Simulation summary

According to HSE06, LiPt2 (Fd-3m, cubic) has a density of electronic states g(E) within roughly 0.2 eV on either side of the Fermi level of 0.264 states/eV per atom.
At the r2SCAN+SOC level, Ag7Cd (Fmmm, orthorhombic) (lattice parameters set to Ag7In values) shows a density of electronic states g(E) within roughly 0.2 eV on either side of the Fermi level of 0.256 states/eV per atom.
According to r2SCAN+rVV10, La2AuAl7 (P4mm) (remark: doubtful: the average over energy may be far from the value at the Fermi level itself, and can even change the other way) has a density of electronic states g(E) within roughly 0.2 eV on either side of the Fermi level of 0.355 states/eV per atom.
According to OFR2, Ir2LaScTi (I-4m2, tetragonal) has a density of electronic states g(E) within roughly 0.2 eV on either side of the Fermi level of 0.967 states/eV per atom.
At the BEEF-vdW level, Ba2Zn3Ga (Pmm2) shows a density of electronic states g(E) within roughly 0.2 eV on either side of the Fermi level of 0.858 states/eV per atom.
According to LDA, AlCaCu (P-62m, hexagonal) has a density of electronic states g(E) within roughly 0.2 eV on either side of the Fermi level of 0.574 states/eV per atom.
At the BEEF-vdW level, Ru3V2Zn (P4/mmm, tetragonal) shows a density of electronic states g(E) within roughly 0.2 eV on either side of the Fermi level of 0.714 states/eV per atom.
At the r2SCAN level, AlRu7 (Fmm2, orthorhombic) shows a density of electronic states g(E) within roughly 0.2 eV on either side of the Fermi level of 0.908 states/eV per atom.